{"formula": "C6H4CuN5", "sg": "P-1, no. 2", "xc": "r²SCAN + SOC", "remark": "The holes are so heavy that they may hop rather than move in bands, which the calculation assumes", "intrinsic carrier concentration at 900 K [cm^-3]": 1.6e+16}
{"formula": "orthorhombic distrontium silicide", "xc": "HSE06 + SOC", "intrinsic carrier concentration at 600 K [cm^-3]": 1.7e+16, "intrinsic carrier concentration at 900 K [cm^-3]": 5.9e+17}
{"formula": "BaAgBiTe3", "sg": "P21/m, no. 11", "xc": "HSE06 + SOC", "intrinsic carrier concentration at room temperature [cm^-3]": 1e+15, "intrinsic carrier concentration at 600 K [cm^-3]": 4.8e+17, "intrinsic carrier concentration at 900 K [cm^-3]": 4.7e+18}
{"formula": "Cu3TaSe3S", "sg": "R3m, no. 160", "xc": "r²SCAN + SOC", "intrinsic carrier concentration at 900 K [cm^-3]": 4.7e+15}
{"formula": "Ag3O", "sg": "P-31m", "xc": "HSE06 + SOC", "intrinsic carrier concentration at room temperature [cm^-3]": 1.5e+19, "intrinsic carrier concentration at 600 K [cm^-3]": 5.1e+19, "intrinsic carrier concentration at 900 K [cm^-3]": 1e+20}
{"formula": "TiPdGe", "sg": "Pnma", "xc": "HSE06 + SOC", "intrinsic carrier concentration at room temperature [cm^-3]": 6.5e+19, "intrinsic carrier concentration at 600 K [cm^-3]": 1.6e+20, "intrinsic carrier concentration at 900 K [cm^-3]": 3.3e+20}
{"formula": "Hf3Ir5B2", "sg": "P4/mbm, no. 127", "xc": "r²SCAN + SOC", "remark": "The undoped crystal's own electrons and holes change the coefficient by 10 μV/K or more up to 10²¹ per cm³ at 300 K, up to 10²¹ at 600 K and up to 10²¹ at 900 K, and the second set's often at heavier doping and lower temperature too. Those values, of which some even have their sign reversed, hang on the overlap, and on giving electrons and holes the same relaxation time. r2SCAN can close a real gap. HSE06 gives these bands no gap", "intrinsic carrier concentration at room temperature [cm^-3]": 1.1e+22, "intrinsic carrier concentration at 600 K [cm^-3]": 1.1e+22, "intrinsic carrier concentration at 900 K [cm^-3]": 1.1e+22}
{"formula": "ThFe4P12", "sg": "Im-3", "xc": "HSE06 + SOC", "intrinsic carrier concentration at 600 K [cm^-3]": 4.2e+15, "intrinsic carrier concentration at 900 K [cm^-3]": 2.2e+17}
{"formula": "CuMg2InSe4", "sg": "Cm", "xc": "HSE06 + SOC", "intrinsic carrier concentration at 600 K [cm^-3]": 1.5e+15, "intrinsic carrier concentration at 900 K [cm^-3]": 7.9e+16}
{"formula": "BaTaS3", "sg": "P63/mmc, no. 194", "xc": "r²SCAN + SOC", "remark": "The undoped crystal's own electrons and holes change the coefficient by 10 μV/K or more up to 10²¹ per cm³ at 300 K, up to 10²¹ at 600 K and up to 10²¹ at 900 K, and the second set's often at heavier doping and lower temperature too. Those values, of which some even have their sign reversed, hang on the overlap, and on giving electrons and holes the same relaxation time. r2SCAN can close a real gap", "intrinsic carrier concentration at room temperature [cm^-3]": 7.5e+20, "intrinsic carrier concentration at 600 K [cm^-3]": 7.9e+20, "intrinsic carrier concentration at 900 K [cm^-3]": 8.6e+20}
{"formula": "Cu2In2TeS3", "sg": "C2, no. 5", "xc": "HSE06 + SOC", "intrinsic carrier concentration at 600 K [cm^-3]": 1e+15, "intrinsic carrier concentration at 900 K [cm^-3]": 6e+16}
{"formula": "CaMg2Bi2", "sg": "P-3m1", "xc": "HSE06 + SOC", "intrinsic carrier concentration at room temperature [cm^-3]": 2.1e+14, "intrinsic carrier concentration at 600 K [cm^-3]": 1.5e+17, "intrinsic carrier concentration at 900 K [cm^-3]": 1.9e+18}
{"formula": "Nb3B2", "sg": "P4/mbm, no. 127", "xc": "r²SCAN + SOC", "remark": "The undoped crystal's own electrons and holes change the coefficient by 10 μV/K or more up to 10²¹ per cm³ at 300 K, up to 10²¹ at 600 K and up to 10²¹ at 900 K, and the second set's often at heavier doping and lower temperature too. Those values hang on the overlap, and on giving electrons and holes the same relaxation time. r2SCAN can close a real gap", "intrinsic carrier concentration at room temperature [cm^-3]": 6e+21, "intrinsic carrier concentration at 600 K [cm^-3]": 6e+21, "intrinsic carrier concentration at 900 K [cm^-3]": 6e+21}
{"formula": "pyrite-type silicon diphosphide", "xc": "HSE06 + SOC", "intrinsic carrier concentration at room temperature [cm^-3]": 4.2e+20, "intrinsic carrier concentration at 600 K [cm^-3]": 4.4e+20, "intrinsic carrier concentration at 900 K [cm^-3]": 4.8e+20}
{"formula": "Ca3Pb", "sg": "Pm-3m, no. 221", "xc": "HSE06 + SOC", "intrinsic carrier concentration at room temperature [cm^-3]": 8.2e+19, "intrinsic carrier concentration at 600 K [cm^-3]": 1.2e+20, "intrinsic carrier concentration at 900 K [cm^-3]": 1.9e+20}
{"formula": "LaIrGe3", "sg": "I4mm, no. 107", "xc": "HSE06 + SOC", "intrinsic carrier concentration at room temperature [cm^-3]": 2.9e+21, "intrinsic carrier concentration at 600 K [cm^-3]": 2.9e+21, "intrinsic carrier concentration at 900 K [cm^-3]": 3e+21}